Task: estimate the r2SCAN+U result for a neutral vacancy on the Mn sublattice in NbMnSr₂O₆ (I4/m, no. 87).
Answer: change in total supercell magnetisation on introducing a vacancy 5 μB